When Li2YO6I (No. 148) (P = 8 GPa) is calculated with HSE12+SOC, the calculated E_gap is 5.82 eV.
We ran DFT-r2SCAN on Ti2CTe (No. 194) and found that its calculated E_gap is 0.00 eV.
When C4H14Br2N2NiO6 (No. 14) is calculated with DFT-HSE06, the calculated E_gap is 5.91 eV.
When orthorhombic ZnSiN2 ([100], [010] shear strain component = +5.4%) is calculated with DFT-HSE06, the calculated E_gap is 4.79 eV.
We ran DFT-HSE06 on AgSe (I4/m) (-1.2% uniaxial strain along [001]) and found that its calculated E_gap is 0.00 eV.
We ran DFT-HSE06 on K4Sm3BiS8 (No. 166) (remark: 4f levels left out) and found that its calculated E_gap is 3.13 eV.
We ran HSE06@PBE on Zn4S2SeTe (No. 156) (-2% axial strain in the [0001] direction) and found that its calculated E_gap is 1.24 eV.
We ran DFT-HSE06 on Sr2NiPd4Ge3 (No. 115) and found that its calculated E_gap is 0.00 eV.